DFT results

| Crystal | Symmetry | System | Method | Result |
|---|---|---|---|---|
| orthorhombic FrAgNpSe3 | Cmcm | - | r2SCAN+rVV10 | calculated least direct gap 1.02 eV; calculated band gap with spin-orbit coupling 0.87 eV |
| orthorhombic nickel monoboride | Cmcm | neutral He interstitial defect (He_i), 24-atom cell | r²SCAN | largest shift of a host atom 0.218 Å |